{"compound": "HoIrGe", "space_group": "Pnma, orthorhombic", "method": "r2SCAN", "volume [Å^3/atom]": 18.4}
{"compound": "(101̄1)-oriented Co₂Sn₃Te₃ surface", "space_group": "R3̄, rhombohedral", "system": "half a plane of Sn₂Te₂ termination above SnTe₂", "method": "r2SCAN", "specific surface energy [J m⁻²]": 0.86}
{"compound": "TlPb₂InF₈", "space_group": "P2/m, monoclinic", "method": "r2SCAN shifted to the HSE06 gap", "zero-frequency electronic refractive index": 1.77, "ε_∞": 3.14, "n at 589 nm": 1.81, "static electronic birefringence": 0.037, "double refraction for 589 nm light": 0.042, "Abbe coefficient": 31}
{"compound": "CrFe₂Co", "space_group": "P4/mmm, tetragonal", "method": "r2SCAN", "magnetic moment per atom [μ_B/atom]": 0.71}
{"compound": "HfFe4Ir", "space_group": "F-43m", "method": "r2SCAN", "m(Hf) [μ_B]": -0.36, "m(Fe) [μ_B]": 2.69, "m(Ir) [μ_B]": 0.81}
{"compound": "VFeIrNi", "space_group": "Pmmm", "system": "-0.5% biaxial strain in the (001) plane", "method": "PBEsol", "remark": "doubtful", "DOS near E_F (about ±0.2 eV) [states/eV per atom]": 0.616, "average Fermi velocity [10⁵ m/s]": 3.257, "spin polarisation near the Fermi level [%]": -38.31, "largest atomic spin magnetic moment [μ_B]": 2.025, "E_strained − E_unstrained [meV atom⁻¹]": 0.804, "mean in-plane stress (negative in compression) [GPa]": -1.932}
{"compound": "Ca2Ni2Cu", "space_group": "Immm", "system": "(013) surface, no spin", "method": "r2SCAN", "work function [eV]": 3.20}
{"compound": "Cu₅Al₂Si", "space_group": "Pbam, orthorhombic", "method": "r2SCAN", "average QTAIM atomic volume of Cu [Å3]": 13.7, "average QTAIM atomic volume of Al [Å3]": 6.8, "average QTAIM atomic volume of Si [Å3]": 16.5}